Simulation summary

| formula | space group | theory | remark | result |
|---|---|---|---|---|
| Zr4S7Se | R3m | GGA-PBE | - | unit-cell volume (hexagonal axes) 875.1 Å³; number of formula units Z 3 |
| Sr3Au4Sn7 | C2/m | r²SCAN | - | unit-cell volume (28 atoms) 720.2 Å³ |
| ellisite (Tl3AsS3) | - | TPSS | - | unit-cell volume (hexagonal axes, Z = 3) 570.5 Å³ |
| CeIr2 | Fd-3m | r²SCAN | - | unit-cell volume 436.1 Å³; number of formula units Z 8 |
| WS2O | P4/mmm | r²SCAN | - | unit-cell volume (4 atoms) 83.22 Å³; volume per atom 20.80 Å³ |
| HfZr3C4 | Pm-3m | GGA-PBEsol | - | unit-cell volume 100.8 Å³; number of atoms in the cell 8 |
| Sb2POCl | P4/nmm | GGA-PBEsol | - | unit-cell volume 204.9 Å³; number of formula units Z 2 |
| TiMo4Ga2 | Pmm2 | r²SCAN | - | unit-cell volume (Z = 10) 1060 Å³; volume per atom 15.14 Å³ |
| EuYBeF7 | R3 | r²SCAN | - | unit-cell volume (hexagonal axes, 30 atoms) 393.3 Å³; volume per atom 13.11 Å³ |
| vacancy-ordered double perovskite cesium tellurium chloride | Fm-3m | GGA-PBEsol | - | unit-cell volume 1135 Å³; number of formula units Z 4 |
| Sr3AlSb3 | Cmce | LDA | - | unit-cell volume (Z = 8) 1802 Å³ |
| LiLa2AuO2Te2 | P-4m2 | LDA | - | unit-cell volume 162.7 Å³; number of formula units Z 1; volume per atom 20.34 Å³ |
| Zr4Ag | I4/mmm | GGA-PBEsol | - | unit-cell volume (Z = 2) 210.6 Å³ |
| Ga8As7N | F-43m | HSE06 | - | unit-cell volume 1360 Å³; number of formula units Z 4 |
| BaAg2Al | R-3m | GGA-PBE | - | unit-cell volume (hexagonal axes, Z = 3) 328.2 Å³ |
| Nb4Mn4Ni4GaSi3 | P-43m | r²SCAN | doubtful | unit-cell volume 204.7 Å³; number of formula units Z 1 |